Calculated properties

Task: estimate the SCAN result for Pb2Y2ZnW2O12 (R-3, No. 148) (+1% (0001) biaxial strain, out-of-plane dimension fixed).
Answer: calculated minimum direct energy gap 2.918 eV

Task: estimate the PET-OMAD-S (machine-learned potential) result for CuIn2PSe2 (I-4m2, No. 119) (under 2 GPa).
Answer: lowest zone-centre optic mode frequency (negative when imaginary) 46.96 cm⁻¹